La5Rh2O12 in C2/m, monoclinic by r2SCAN meta-GGA → average partial charge on lanthanum by Bader partitioning 2.16 e, average partial charge on rhodium by Bader partitioning 1.70 e, average partial charge on oxygen by Bader partitioning -1.18 e
Au5Bi4 in I4/mmm, tetragonal by r2SCAN meta-GGA → average partial charge on gold by Bader partitioning -0.39 e, average partial charge on bismuth by Bader partitioning 0.49 e
BaYSn3 in Cmcm, orthorhombic by r2SCAN meta-GGA → average partial charge on barium by Bader partitioning 1.25 e, average partial charge on yttrium by Bader partitioning 1.59 e, average partial charge on tin by Bader partitioning -0.95 e
Zr2NiGeSi in C2/m, monoclinic by r2SCAN meta-GGA → average partial charge on zirconium by Bader partitioning 1.44 e, average partial charge on nickel by Bader partitioning -0.79 e, average partial charge on germanium by Bader partitioning -1.42 e, average partial charge on silicon by Bader partitioning -0.67 e
Pd3TiSe4 in P-43m, cubic by r2SCAN+rVV10 → average partial charge on palladium by Bader partitioning 0.02 e, average partial charge on titanium by Bader partitioning 1.56 e, average partial charge on selenium by Bader partitioning -0.41 e
K5O2I in Cmcm, orthorhombic by r2SCAN+rVV10 → average partial charge on potassium by Bader partitioning 0.77 e, average partial charge on oxygen by Bader partitioning -1.51 e, average partial charge on iodine by Bader partitioning -0.84 e
Y10RuIn3 in P63/mmc, hexagonal by r2SCAN meta-GGA → average partial charge on yttrium by Bader partitioning 1.06 e, average partial charge on indium by Bader partitioning -2.05 e
BaSn2Bi in Cmcm, orthorhombic by r2SCAN+rVV10 → average partial charge on barium by Bader partitioning 1.17 e, average partial charge on tin by Bader partitioning -0.29 e, average partial charge on bismuth by Bader partitioning -0.59 e